formula  symmetry  system  functional  remark  result
SrCoO3  R-3m  -  r²SCAN+U  -  zz component of the Sr electric-field-gradient tensor in its principal axis system -1.57 ×10²¹ V/m²; Sr-site field-gradient asymmetry parameter 0.00; magnitude of the Sr quadrupole coupling constant 11.6 MHz; highest NQR transition frequency for Sr 1.93 MHz; zz component of the Co electric-field-gradient tensor in its principal axis system -17.0 ×10²¹ V/m²; Co-site field-gradient asymmetry parameter 0.00
Fe2O24P6TiV3  #1  -  r²SCAN+U  -  elastic stiffness constant C44 61.3 GPa; elastic stiffness constant C55 54.8 GPa; elastic stiffness constant C66 50.5 GPa; elastic stiffness constant C14 4.1 GPa; elastic stiffness constant C15 -11.1 GPa; elastic stiffness constant C16 11.7 GPa
Ba2MgSn  #225  -  r2SCAN meta-GGA  -  elastic stiffness constant C11 35.1 GPa; elastic stiffness constant C12 18.3 GPa; elastic stiffness constant C44 22.9 GPa
GeSi3O8  P3221  -  r2SCAN meta-GGA  -  incompressibility 42 GPa
amorphous Zr64Y36 oxynitride with 50% N  -  -  r²SCAN+rVV10  a learned potential made the glass  isochoric specific heat capacity from harmonic phonons at 100 K 0.174 kJ/(kg K); isochoric specific heat capacity from harmonic phonons at 150 K 0.267 kJ/(kg K); isochoric specific heat capacity from harmonic phonons at 200 K 0.337 kJ/(kg K); isochoric specific heat capacity from harmonic phonons at 250 K 0.387 kJ/(kg K); isochoric specific heat capacity from harmonic phonons at 300 K 0.423 kJ/(kg K); isochoric specific heat capacity from harmonic phonons at 400 K 0.468 kJ/(kg K)
Al2In3P4Sb  #160  -  DFT (PBEsol)  -  lowest zone-centre optic mode frequency (negative when imaginary) 28.00 cm⁻¹
ZrTeS  C2/m  -  r²SCAN+rVV10  -  density of electronic states at εF 0.043 per eV per atom
A15 SiV3  -  +0.8% uniaxial strain parallel to [111]  r2SCAN meta-GGA  -  lowest zone-centre optic mode frequency (negative when imaginary) 99.81 cm⁻¹
O5TaY2  #12  -  r2SCAN meta-GGA  -  mean atomic volume 13.6 Å³ per atom
delafossite PtCoO2(0001) contact on mullite-type Bi2Al4O9(010)  -  -  r²SCAN+rVV10 with HSE06 band edges  this method failed a lab check: a barrier's change between two metals on one substrate  Schottky barrier Φn 1.53 eV; Schottky barrier Φp 2.33 eV
Ni12SnTi3  #123  -  r2SCAN meta-GGA  -  Bader volume averaged over Ti sites 8.8 Å^3; Bader volume averaged over Ni sites 12.1 Å^3; Bader volume averaged over Sn sites 14.6 Å^3
LaCuSi  P63/mmc  -4.5% uniaxial strain along [11-20]  r2SCAN meta-GGA  -  N(E) within ~0.2 eV of EF 0.615 states/eV per atom; total energy per atom referenced to zero strain 17.49 meV/atom; longitudinal stress in uniaxial tension (+) or compression (−) -4.632 GPa